DFT results

| crystal | space group | method | remark | result |
|---|---|---|---|---|
| Re3Mn3Sn2 | Pm | DFT-PBE | another spin order may be lower | magnetic moment 8.10 μB/formula unit |
| KNa2AgO2 | Pnnm | DFT-r2SCAN | - | magnetic moment per formula unit 0.00 μB |
| CuPd | Cmcm, No. 63 | DFT-r2SCAN | - | net magnetic moment 0.00 μB/formula unit |
| RuRb2Br6 | Fm-3m, No. 225 | LAK | other calculations of this phase find no net moment | net moment 2.00 μB/formula unit |
| MoZrAlS5 | R3m, No. 160 | DFT-r2SCAN | the magnetic order is undecided | magnetic moment 0.2 μB per formula unit |
| Al2Ga2Zn3HgAs4S4 | P1, No. 1 | DFT-r2SCAN | - | magnetic moment per formula unit 0.00 μB |
| NiGeSe | P213, No. 198 | r2SCAN+rVV10 | - | magnetic moment 0.00 μB per formula unit |
| Zr2Sb3 | R-3 | DFT-r2SCAN | - | total magnetic moment per formula unit 0.00 μB |